{"compound": "In2ZrS5", "space_group": "P-3m1", "method": "r²SCAN+rVV10", "G [GPa]": 23, "Young's modulus [GPa]": 58}
{"compound": "GaLa4MgZn2", "space_group": "R-3m, rhombohedral", "method": "DFT-r2SCAN", "G [GPa]": 21.5, "Young's modulus [GPa]": 55.5, "Poisson's ratio (μ)": 0.29, "ρ [g/cm³]": 5.84, "bulk modulus B [GPa]": 44.8, "universal anisotropy index A^U": 0.73}
{"compound": "Cl3RhTe6", "space_group": "R-3c, rhombohedral", "method": "r²SCAN+rVV10", "G [GPa]": 7.9, "Young's modulus [GPa]": 21.5, "Poisson's ratio (μ)": 0.35, "ρ [g/cm³]": 5.58, "bulk modulus B [GPa]": 24.3, "universal anisotropy index A^U": 8.9}
{"compound": "TaSn2", "space_group": "P6222", "method": "DFT-r2SCAN", "G [GPa]": 74, "Young's modulus [GPa]": 186}
{"compound": "Ca2NiO6Sb", "space_group": "P-1, triclinic", "method": "r²SCAN+U", "G [GPa]": 79.0, "Young's modulus [GPa]": 202, "Poisson's ratio (μ)": 0.28, "ρ [g/cm³]": 5.20, "bulk modulus B [GPa]": 149, "universal anisotropy index A^U": 0.24}
{"compound": "Ba3ZrF10", "space_group": "Cmcm", "method": "DFT-r2SCAN", "G [GPa]": 26.9, "Young's modulus [GPa]": 70.8, "Poisson's ratio (μ)": 0.32, "ρ [g/cm³]": 5.17, "bulk modulus B [GPa]": 64.7, "universal anisotropy index A^U": 0.05}
{"compound": "Gd2O7Sn2", "space_group": "Fd-3m, cubic", "method": "DFT-r2SCAN", "G [GPa]": 99, "Young's modulus [GPa]": 251}
{"compound": "In5IrY3", "space_group": "P-62m, hexagonal", "method": "DFT-r2SCAN", "G [GPa]": 47.4, "Young's modulus [GPa]": 118, "Poisson's ratio (μ)": 0.25, "ρ [g/cm³]": 7.93, "bulk modulus B [GPa]": 77.5, "universal anisotropy index A^U": 0.21}
{"compound": "Au8CaPt4", "space_group": "I4/mmm, tetragonal", "method": "DFT-r2SCAN", "G [GPa]": 31.9, "Young's modulus [GPa]": 88.1, "Poisson's ratio (μ)": 0.38, "ρ [g/cm³]": 16.6, "bulk modulus B [GPa]": 125, "universal anisotropy index A^U": 2.8}
{"compound": "C2H8CdCl3N", "space_group": "P21/c", "method": "r²SCAN+rVV10", "G [GPa]": 6.1, "Young's modulus [GPa]": 16.4, "Poisson's ratio (μ)": 0.34, "ρ [g/cm³]": 2.41, "bulk modulus B [GPa]": 15.8, "universal anisotropy index A^U": 2.5}
{"compound": "AuSiSr2", "space_group": "P21/m, monoclinic", "method": "DFT-r2SCAN", "G [GPa]": 21.2, "Young's modulus [GPa]": 54.4, "Poisson's ratio (μ)": 0.28, "ρ [g/cm³]": 5.70, "bulk modulus B [GPa]": 41.6, "universal anisotropy index A^U": 0.71}
{"compound": "Mn5O8", "space_group": "C2/m, monoclinic", "method": "r²SCAN+U", "G [GPa]": 60.5, "Young's modulus [GPa]": 161, "Poisson's ratio (μ)": 0.33, "ρ [g/cm³]": 4.89, "bulk modulus B [GPa]": 155, "universal anisotropy index A^U": 2.1, "measured": "density 4.85 g/cm³ (monoclinic, 293 K)"}